First-principles data

Task: estimate the r2SCAN meta-GGA result for triclinic KGaAs2O7 (P-1) (remark: has imaginary modes; without LO-TO splitting).
Answer: top optical phonon 972 cm⁻¹

Task: estimate the PET-OMat-S (machine-learned potential) result for tetragonal Mo-Zn compound MoZn8 (I4/mmm) (with the lattice vectors of MoPd8) (remark: without LO-TO splitting).
Answer: top optical phonon 179 cm⁻¹